First-principles data

| formula | space group | method | W 5d PDOS at EF (states/eV/W atom) | Rh 4d PDOS at EF (states/eV/Rh atom) | Zn 3d PDOS at EF (states/eV/Zn atom) |
|---|---|---|---|---|---|
| W2Rh9Zn | P4/mmm | r2SCAN meta-GGA | 0.47 | 0.66 | 0.038 |